- monoclinic ordered Mg0.125Zn0.875O (Cm, No. 8): r²SCAN+SOC undoped conductivity over relaxation time (best conducting, 900 K) 0.00070 ×10¹⁸ per Ω m s, undoped conductivity over relaxation time (second, 900 K) 0.00069 ×10¹⁸ per Ω m s, undoped conductivity over relaxation time (third, 900 K) 0.00069 ×10¹⁸ per Ω m s
- LaBiO4 (C2/c), holes: r²SCAN+SOC (remark: The undoped crystal's own electrons and holes change the coefficient by 10 μV/K or more up to 10¹⁸ per cm³ at 900 K, and the second set's often at heavier doping and lower temperature too. Those values hang on the gap, and on giving electrons and holes the same relaxation time. r2SCAN usually makes a gap too narrow. HSE06 gives these bands a gap of 2.49 eV) highest power factor over relaxation time (300 K) 15 ×10¹⁰ W/(m K² s), highest power factor over relaxation time (600 K) 22 ×10¹⁰ W/(m K² s), highest power factor over relaxation time (900 K) 24 ×10¹⁰ W/(m K² s)
- tetragonal Co2TmGe2 (I4/mmm, No. 139): r²SCAN reflectance (450 nm) 45 %, reflectance (550 nm) 41 %, reflectance (633 nm) 47 %, reflectance (650 nm) 48 %
- hexagonal TaB2(10-12) on an orthorhombic Cu2ZnSiS4(110) substrate: r²SCAN+rVV10 (remark: this method failed a lab check: work of separation) work of separation 1.90 J/m²
- Hg2P3Cl (C2/c), (100) surface, ending in Hg over P: r²SCAN theoretical gap at face 1.38 eV
- CuAs2O4 (P42/mbc), -1.5% biaxial strain in the (110) plane: r²SCAN+D3(BJ) hole mass (harmonic mean over directions) 2.576 m_e, largest spin moment on one atom 0.675 μB, energy relative to the unstrained cell 3.359 meV/atom, mean in-plane stress, positive in tension -2.231 GPa
- hexagonal Zn5Ta3Ba (P-6m2, No. 187): r²SCAN energy of formation -0.13 eV/atom
- IrSi3 (P63mc): vdW-DF2 energy of formation 0.32 eV/atom
- monoclinic SnO5S (C2/c, No. 15): r²SCAN mean on site force constant (Sn) 434 N/m, mean on site force constant (S) 1226 N/m, mean on site force constant (O) 350 N/m
- TiBe (Pm-3m): r²SCAN energy of formation -0.16 eV/atom
- Bi2CdS4 (C2/m), on the r2SCAN+rVV10 structure: r²SCANh theoretical least direct gap 2.26 eV
- monoclinic VGaCa2O6 (P21/c, No. 14): r²SCAN rms displacement along one axis at 298 K (Ca) 0.085 Å, rms displacement along one axis at 298 K (Ga) 0.062 Å, rms displacement along one axis at 298 K (V) 0.065 Å, rms displacement along one axis at 298 K (O) 0.078 Å